a (102)-oriented SrZnO2 surface (Pnma, #62) (SrO termination above Sr) was studied in r2SCAN, where its E_SS − E_V (filled surface states) equals 0.19 eV, its lowest empty surface level below the bottom of the conduction band equals 0.21 eV and its average surface stress (f_xx + f_yy)/2 (positive in tension) equals -0.6 N/m. The (10-14) surface of Ca4MgTe5 (R-3m) (ending in Te (out of CaTe) over Ca (out of CaTe), Te (out of CaTe), Ca (out of CaTe) and MgTe) was studied in r²SCAN+rVV10, where its E_SS − E_V (filled surface states) equals 1.00 eV and its average surface stress (f_xx + f_yy)/2 (positive in tension) equals 0.0 N/m. Within r2SCAN, the (110) surface of LaAl3O6 (C2/c) (ending in 2 O over Al) is found to have an E_SS − E_V (filled surface states) of 0.57 eV and an average surface stress (f_xx + f_yy)/2 (positive in tension) of 0.2 N/m. The (11-1) surface of AgNi(CO3)2 (C2/c) (ending in 2 O over C) was studied in r²SCAN+U, where its E_SS − E_V (filled surface states) equals 0.10 eV and its average surface stress (f_xx + f_yy)/2 (positive in tension) equals 1.1 N/m. a (010)-oriented Rh2S3 surface (Pbcn, #60) (S termination above 2 S) was studied in r2SCAN, where its E_SS − E_V (filled surface states) equals 0.14 eV, its lowest empty surface level below the bottom of the conduction band equals 0.17 eV and its average surface stress (f_xx + f_yy)/2 (positive in tension) equals 1.2 N/m. a (230)-oriented Li3TaO4 surface (Pmn2_1, #31) (LiO (out of Li3TaO4) termination above Li2TaO3 (out of Li3TaO4) and Li3TaO4) was studied in r2SCAN, where its E_SS − E_V (filled surface states) equals 0.13 eV, its lowest empty surface level below the bottom of the conduction band equals 0.19 eV and its average surface stress (f_xx + f_yy)/2 (positive in tension) equals -0.2 N/m. Within r2SCAN, the (110) surface of Al2S3 (I41/amd) (ending in half a plane of Al3S6 over Al) is found to have an E_SS − E_V (filled surface states) of 0.20 eV and an average surface stress (f_xx + f_yy)/2 (positive in tension) of 0.9 N/m. a (100)-oriented TlBF4 surface (Pnma, #62) (F (out of BF3) termination above BF2 (out of BF3), TlF, TlF, BF3, BF3 and TlF) was studied in r2SCAN, where its E_SS − E_V (filled surface states) equals 0.33 eV, its lowest empty surface level below the bottom of the conduction band equals 0.16 eV and its average surface stress (f_xx + f_yy)/2 (positive in tension) equals 0.0 N/m.